Bi4Sb2Se9 (Cm) by r2SCAN+D3(BJ) => unit cell volume 851.3 Å³, number of atoms in the cell 30
LiFe(O2)2 (P42/n) by hybrid DFT (HSE06) => volume of the conventional unit cell 162.6 Å³, number of atoms in the cell 12
KLiTlCl3 (P21/m) by r2SCAN+rVV10 => cell volume 349.2 Å³, number of atoms in the cell 12, volume per atom 29.10 Å³
CaRhNiPb2 (I-4m2) by SevenNet-l3i5 (machine-learned potential) (remark: doubtful: it relaxed to a cell whose proportions differ from the given one's by over 8%) => unit cell volume 229.6 Å³, number of atoms in the cell 10
BaLaRh2Ge2 (P4mm) by hybrid DFT (HSE06) (remark: doubtful: it relaxed to a cell whose proportions differ from the given one's by over 8%) => cell volume V (Z = 1) 154.0 Å³, volume per atom 25.67 Å³
In4TeSeS2 (R3m) by PBE+D3(BJ) => cell volume (hexagonal axes, 24 atoms) 696.7 Å³
dinickel boride (I4/mcm) by DFT-PBEsol => cell volume V (Z = 4) 101.9 Å³
ZnThN2 (Pmmn) by hybrid DFT (HSE06) => cell volume V 123.9 Å³, number of atoms in the cell 8, volume per atom 15.48 Å³
Mg2Cd2Zn3HgTe8 (Cm) by PET-MAD-S 1.6 (machine-learned potential) => unit cell volume 1030 Å³, number of formula units Z 2, volume per atom 32.20 Å³
In2Al4P5As (P3m1) by DFT-PBEsol => conventional cell volume 269.4 Å³, number of atoms in the cell 12
TiPdAs (P-62m) by MS-PBEl => unit cell volume (9 atoms) 140.7 Å³
Zr3TaMn8 (Cm) by DFT (r2SCAN) => volume of the conventional unit cell (24 atoms) 383.0 Å³